First-principles data

formula, symmetry, theory, result
CsCl-type RuZr, -, revTPSS, cell volume V 34.08 Å³; number of formula units Z 1
Sn3Pd2Ni6Sb, Pmm2, SevenNet-l3i5 (machine-learned potential), cell volume V (12 atoms) 196.8 Å³
PbF2, Pnma, DFT-r2SCAN, cell volume V (Z = 4) 245.2 Å³; volume per atom 20.43 Å³
K3LaAc2Te6, C2/m, r2SCAN+rVV10, cell volume V 959.3 Å³; number of atoms in the cell 24
NbZrCAs, P3m1, PET-MAD-S 1.6 (machine-learned potential), cell volume V (16 atoms) 244.8 Å³; volume per atom 15.30 Å³
Al4P3As, I-42m, DFT-r2SCAN, cell volume V (16 atoms) 336.7 Å³; volume per atom 21.05 Å³
Sr7MgSi4, P-43m, DFT-PBEsol, cell volume V 406.6 Å³; number of formula units Z 1
GaHg2LiTe4, I-4, DFT-HSE06, cell volume V 517.1 Å³; number of formula units Z 2
LaAs2, P-1, DFT-r2SCAN, cell volume V 153.1 Å³; number of formula units Z 2
Fe2SrO5, C2/m, r2SCAN+U, cell volume V (Z = 6) 560.6 Å³; volume per atom 11.68 Å³
InBSbP, P3m1, DFT-r2SCAN, cell volume V (4 atoms) 82.49 Å³
Sn2Pd3Sb, Pnma, r2SCAN+rVV10, cell volume V 478.1 Å³; number of formula units Z 4; volume per atom 19.92 Å³
NbTi3N4, Cmmm, PET-OMAD-S (machine-learned potential), cell volume V 153.6 Å³; number of atoms in the cell 16
Bi2Sn3Te6, R-3m, DFT-HSE06, "cell volume V (hexagonal axes, 33 atoms) 1115 Å³"
Hf2S5, C2/m, r2SCAN+rVV10, cell volume V (28 atoms) 628.0 Å³; volume per atom 22.43 Å³
Al4Sb3N, P-43m, DFT-PBE, cell volume V (8 atoms) 188.2 Å³
InGa5Sb6, P31m, SCAN+rVV10, cell volume V 352.7 Å³; number of formula units Z 1; volume per atom 29.39 Å³
CaRu2Ge2, I4/mmm, DFT-PBE, cell volume V 184.4 Å³; number of atoms in the cell 10; volume per atom 18.44 Å³
SbI2Cl, Immm, optB88-vdW, cell volume V 302.3 Å³; number of atoms in the cell 8
Ga3Y, P6_3/mmc, SevenNet-0 (machine-learned potential), cell volume V (8 atoms) 157.7 Å³
IrCo3Ge4, C2/m, HSE12s, cell volume V 217.5 Å³; number of atoms in the cell 16
Ni4Nb, R-3m, BEEF-vdW, cell volume V (hexagonal axes) 190.5 Å³; number of atoms in the cell 15; volume per atom 12.70 Å³
TiWO4, P-6m2, r2SCAN+D3(BJ)-ATM, cell volume V 68.32 Å³; number of atoms in the cell 6; volume per atom 11.39 Å³
Ga3Cu3Si5P8S4, I-4, DFT-HSE06, cell volume V (Z = 2) 867.6 Å³
ScSrS2, R-3m, DFT (LDA), cell volume V (hexagonal axes) 245.4 Å³; number of formula units Z 3; volume per atom 20.45 Å³
Mo3TaTi, Fmm2, DFT-PBEsol, cell volume V 315.8 Å³; number of formula units Z 4; volume per atom 15.79 Å³
ZnBa2N2, I4/mmm, DFT-r2SCAN, cell volume V 225.2 Å³; number of formula units Z 2; volume per atom 22.52 Å³
thortveitite-type In2Ge2O7, C2/m, DFT-HSE06, cell volume V 285.1 Å³; number of atoms in the cell 22
LaCu4In, Cmmm, DFT-r2SCAN, cell volume V 208.8 Å³; number of formula units Z 2; volume per atom 17.40 Å³
Hf2NiS4, C2/m, DFT-r2SCAN, cell volume V (14 atoms) 252.4 Å³
MoWO6, Pmm2, DFT-PBE, cell volume V 115.4 Å³; number of atoms in the cell 8; volume per atom 14.43 Å³
SiSn, F-43m, GFN1-xTB (tight binding), cell volume V (8 atoms) 219.5 Å³